Calculated properties

Q: What does r²SCANh give for the sodium molybdenum selenide NaMo6Se8 (P1)?
A: The cell volume V is 320.4 Å³ and the number of formula units Z is 1.

Q: What does r²SCAN give for the Co-Cu compound Co3Cu4 (R3m)?
A: The cell volume (hexagonal axes, Z = 3) is 234.6 Å³ and the volume per atom is 11.17 Å³.

Task: estimate the r²SCAN result for the vanadium germanide V5Ge3 (P4/mmm).
Answer: unit-cell volume 112.9 Å³ and number of formula units Z 1

Task: estimate the GGA-PBEsol result for low cristobalite (silica).
Answer: cell volume V 179.1 Å³ and number of atoms in the cell 12